r2SCAN meta-GGA gives CaCePa2O8 in I-4m2 a Pa 5f electron count per atom (filled states) of 1.5, a centroid of the occupied Pa 5f PDOS (E_VBM = 0) of -1.59 eV, an O 2p electron count per atom (filled states) of 4.7 and a centroid of the occupied O 2p PDOS (E_VBM = 0) of -1.89 eV.
r2SCAN+U+rVV10 predicts that Cs2VBr4Cl2 in Fmmm has a Cl 3p electron count per atom (filled states) of 5.5 and a centroid of the occupied Cl 3p PDOS (E_VBM = 0) of -2.35 eV.
r2SCAN+U predicts that TlInTiF6 in Cm has an In 5p electron count per atom (filled states) of 0.5, a centroid of the occupied In 5p PDOS (E_VBM = 0) of -4.04 eV, a Ti 3d electron count per atom (filled states) of 1.7, a centroid of the occupied Ti 3d PDOS (E_VBM = 0) of -5.24 eV, a F 2p electron count per atom (filled states) of 5.5 and a centroid of the occupied F 2p PDOS (E_VBM = 0) of -4.09 eV.
r2SCAN meta-GGA predicts that Ca3ZnIn3Ge2 in P-62m has a Ge 4s electron count per atom (filled states) of 1.5, an occupied Ge 4s band center relative to the Fermi level of -8.49 eV, a Ge 4p electron count per atom (filled states) of 3.5 and an occupied Ge 4p band center relative to the Fermi level of -2.42 eV.
r2SCAN+rVV10 predicts that CuNiFeTe3 in P21/m has a Cu 3d electron count per atom (filled states) of 9.7, an occupied Cu 3d band center relative to the Fermi level of -2.98 eV, a Ni 3d electron count per atom (filled states) of 8.9, an occupied Ni 3d band center relative to the Fermi level of -2.20 eV, a Fe 3d electron count per atom (filled states) of 6.5 and an occupied Fe 3d band center relative to the Fermi level of -3.52 eV.
r2SCAN meta-GGA gives Zr3CBi in Cmmm a Zr 4d electron count per atom (filled states) of 3.0, an occupied Zr 4d band center relative to the Fermi level of -2.25 eV, a C 2p electron count per atom (filled states) of 3.3, an occupied C 2p band center relative to the Fermi level of -3.39 eV, a Bi 6s electron count per atom (filled states) of 1.6 and an occupied Bi 6s band center relative to the Fermi level of -11.72 eV.
r2SCAN meta-GGA gives TlAc2InO6 in P21/c a Tl 6s electron count per atom (filled states) of 0.7, a centroid of the occupied Tl 6s PDOS (E_VBM = 0) of -5.45 eV, a Tl 6p electron count per atom (filled states) of 0.7, a centroid of the occupied Tl 6p PDOS (E_VBM = 0) of -2.65 eV, an In 5s electron count per atom (filled states) of 0.5 and a centroid of the occupied In 5s PDOS (E_VBM = 0) of -4.64 eV.
r2SCAN meta-GGA predicts that ordered BaZr0.75Ti0.25O3 in I4mm has an O 2p electron count per atom (filled states) of 5.1 and a centroid of the occupied O 2p PDOS (E_VBM = 0) of -1.80 eV.
r2SCAN meta-GGA gives IrPtGe4 in I41/amd an Ir 5d electron count per atom (filled states) of 8.1, an occupied Ir 5d band center relative to the Fermi level of -3.43 eV, a Pt 5d electron count per atom (filled states) of 8.9, an occupied Pt 5d band center relative to the Fermi level of -4.41 eV, a Ge 4s electron count per atom (filled states) of 1.5 and an occupied Ge 4s band center relative to the Fermi level of -8.93 eV.
r2SCAN+rVV10 predicts that CsRbMoSeS2 in C2/m has a Cs 5p electron count per atom (filled states) of 6.0, a centroid of the occupied Cs 5p PDOS (E_VBM = 0) of -9.30 eV, a Rb 4p electron count per atom (filled states) of 6.0, a centroid of the occupied Rb 4p PDOS (E_VBM = 0) of -11.75 eV, a Mo 4d electron count per atom (filled states) of 5.0 and a centroid of the occupied Mo 4d PDOS (E_VBM = 0) of -3.61 eV.
r2SCAN+U+rVV10 gives RbCuAuCl6 in P1 a Cl 3p electron count per atom (filled states) of 5.5 and a centroid of the occupied Cl 3p PDOS (E_VBM = 0) of -1.78 eV.
r2SCAN meta-GGA predicts that HfCoB4 in Pbam has a Hf 5d electron count per atom (filled states) of 2.9, an occupied Hf 5d band center relative to the Fermi level of -4.78 eV, a Co 3d electron count per atom (filled states) of 7.8, an occupied Co 3d band center relative to the Fermi level of -2.71 eV, a B 2p electron count per atom (filled states) of 2.6 and an occupied B 2p band center relative to the Fermi level of -5.82 eV.
r2SCAN meta-GGA gives Y5Pd2Te in I4/mcm an Y 4d electron count per atom (filled states) of 2.0, an occupied Y 4d band center relative to the Fermi level of -1.87 eV, a Pd 4d electron count per atom (filled states) of 9.2, an occupied Pd 4d band center relative to the Fermi level of -3.56 eV, a Te 5s electron count per atom (filled states) of 1.6 and an occupied Te 5s band center relative to the Fermi level of -12.67 eV.
r2SCAN+U predicts that BiMnFeCmO6 in P21 has a Bi 6s electron count per atom (filled states) of 1.8, a centroid of the occupied Bi 6s PDOS (E_VBM = 0) of -9.40 eV, a Bi 6p electron count per atom (filled states) of 1.3, a centroid of the occupied Bi 6p PDOS (E_VBM = 0) of -5.02 eV, a Mn 3d electron count per atom (filled states) of 4.8 and a centroid of the occupied Mn 3d PDOS (E_VBM = 0) of -5.02 eV.
r2SCAN meta-GGA gives Ag2CuS2 in Immm an Ag 4d electron count per atom (filled states) of 9.8, an occupied Ag 4d band center relative to the Fermi level of -4.19 eV, a Cu 3d electron count per atom (filled states) of 9.5, an occupied Cu 3d band center relative to the Fermi level of -2.93 eV, a S 3p electron count per atom (filled states) of 4.9 and an occupied S 3p band center relative to the Fermi level of -3.90 eV.
r2SCAN+U predicts that CuZnNiF6 in P42nm has a Cu 3d electron count per atom (filled states) of 9.1, a centroid of the occupied Cu 3d PDOS (E_VBM = 0) of -3.16 eV, a Zn 3d electron count per atom (filled states) of 10, a centroid of the occupied Zn 3d PDOS (E_VBM = 0) of -3.47 eV, a Ni 3d electron count per atom (filled states) of 8.1 and a centroid of the occupied Ni 3d PDOS (E_VBM = 0) of -1.94 eV.
r2SCAN+rVV10 gives C8H12N2O3 in P21 a N 2p electron count per atom (filled states) of 3.6 and a centroid of the occupied N 2p PDOS (E_VBM = 0) of -5.09 eV.
r2SCAN meta-GGA predicts that Zr2SnSb2 in P4/mbm has a Sb 5s electron count per atom (filled states) of 1.6, an occupied Sb 5s band center relative to the Fermi level of -9.78 eV, a Sb 5p electron count per atom (filled states) of 3.5 and an occupied Sb 5p band center relative to the Fermi level of -3.17 eV.
r2SCAN meta-GGA gives SrSc4 in I4/mmm a Sc 3d electron count per atom (filled states) of 1.9 and an occupied Sc 3d band center relative to the Fermi level of -0.90 eV.
r2SCAN meta-GGA predicts that InSn in P21/m has an In 5s electron count per atom (filled states) of 1.3, an occupied In 5s band center relative to the Fermi level of -4.87 eV, an In 5p electron count per atom (filled states) of 1.8, an occupied In 5p band center relative to the Fermi level of -3.42 eV, a Sn 5s electron count per atom (filled states) of 1.5 and an occupied Sn 5s band center relative to the Fermi level of -6.78 eV.
r2SCAN meta-GGA gives ScZrNi2Al4 in Amm2 a Sc 3d electron count per atom (filled states) of 1.9, an occupied Sc 3d band center relative to the Fermi level of -2.00 eV, a Zr 4d electron count per atom (filled states) of 3.2, an occupied Zr 4d band center relative to the Fermi level of -2.15 eV, a Ni 3d electron count per atom (filled states) of 8.9 and an occupied Ni 3d band center relative to the Fermi level of -2.39 eV.
r2SCAN meta-GGA predicts that ScAu2Al4 in Pnma has a Sc 3d electron count per atom (filled states) of 2.0, an occupied Sc 3d band center relative to the Fermi level of -1.96 eV, an Au 5d electron count per atom (filled states) of 9.5, an occupied Au 5d band center relative to the Fermi level of -6.34 eV, an Al 3p electron count per atom (filled states) of 2.3 and an occupied Al 3p band center relative to the Fermi level of -3.85 eV.
r2SCAN+U predicts that CaV2O4 in P1 has a V 3d electron count per atom (filled states) of 3.1, a centroid of the occupied V 3d PDOS (E_VBM = 0) of -2.65 eV, an O 2p electron count per atom (filled states) of 5.1 and a centroid of the occupied O 2p PDOS (E_VBM = 0) of -4.44 eV.
r2SCAN+rVV10 predicts that Fr2Ni3Se4 in Fmmm has a Ni 3d electron count per atom (filled states) of 8.8, a centroid of the occupied Ni 3d PDOS (E_VBM = 0) of -1.39 eV, a Se 4p electron count per atom (filled states) of 4.7 and a centroid of the occupied Se 4p PDOS (E_VBM = 0) of -3.41 eV.
r2SCAN meta-GGA predicts that Cs2MgU3O12 in R-3m has an O 2p electron count per atom (filled states) of 4.5 and an occupied O 2p band center relative to the Fermi level of -2.12 eV.
r2SCAN meta-GGA predicts that Ba3YIn2O6 in P-3m1 has a Ba 5p electron count per atom (filled states) of 5.9, an occupied Ba 5p band center relative to the Fermi level of -12.20 eV, an Y 4d electron count per atom (filled states) of 1.3, an occupied Y 4d band center relative to the Fermi level of -2.92 eV, an In 5s electron count per atom (filled states) of 1.0 and an occupied In 5s band center relative to the Fermi level of -3.82 eV.
r2SCAN+rVV10 gives AuScTe2 in P21/c an Au 5d electron count per atom (filled states) of 9.7, a centroid of the occupied Au 5d PDOS (E_VBM = 0) of -4.81 eV, a Sc 3d electron count per atom (filled states) of 1.8, a centroid of the occupied Sc 3d PDOS (E_VBM = 0) of -2.35 eV, a Te 5s electron count per atom (filled states) of 1.9 and a centroid of the occupied Te 5s PDOS (E_VBM = 0) of -11.08 eV.
r2SCAN meta-GGA gives Cs2Pt(CO3)2 in C2/m a Cs 5p electron count per atom (filled states) of 6.0, a centroid of the occupied Cs 5p PDOS (E_VBM = 0) of -7.51 eV, a Pt 5d electron count per atom (filled states) of 8.4, a centroid of the occupied Pt 5d PDOS (E_VBM = 0) of -1.77 eV, a C 2p electron count per atom (filled states) of 1.4 and a centroid of the occupied C 2p PDOS (E_VBM = 0) of -7.25 eV.
r2SCAN meta-GGA gives Ti6Si2B in P-62m a Ti 3d electron count per atom (filled states) of 2.9, an occupied Ti 3d band center relative to the Fermi level of -1.33 eV, a Si 3p electron count per atom (filled states) of 3.2, an occupied Si 3p band center relative to the Fermi level of -2.79 eV, a B 2p electron count per atom (filled states) of 2.8 and an occupied B 2p band center relative to the Fermi level of -2.25 eV.
r2SCAN meta-GGA gives Mn6Co5Pt in Immm a Mn 3d electron count per atom (filled states) of 5.7, an occupied Mn 3d band center relative to the Fermi level of -2.12 eV, a Co 3d electron count per atom (filled states) of 7.9, an occupied Co 3d band center relative to the Fermi level of -1.72 eV, a Pt 5d electron count per atom (filled states) of 9.0 and an occupied Pt 5d band center relative to the Fermi level of -4.08 eV.
r2SCAN+rVV10 predicts that C10H22Br2N2 in C2/c has a C 2p electron count per atom (filled states) of 3.0, a centroid of the occupied C 2p PDOS (E_VBM = 0) of -4.81 eV, a H 1s electron count per atom (filled states) of 0.7, a centroid of the occupied H 1s PDOS (E_VBM = 0) of -5.25 eV, a N 2p electron count per atom (filled states) of 3.6 and a centroid of the occupied N 2p PDOS (E_VBM = 0) of -7.53 eV.
r2SCAN+rVV10 predicts that C14H15BrN2O4 in P21 has a C 2p electron count per atom (filled states) of 2.7, a centroid of the occupied C 2p PDOS (E_VBM = 0) of -4.90 eV, a H 1s electron count per atom (filled states) of 0.7, a centroid of the occupied H 1s PDOS (E_VBM = 0) of -5.21 eV, an O 2p electron count per atom (filled states) of 4.5 and a centroid of the occupied O 2p PDOS (E_VBM = 0) of -4.27 eV.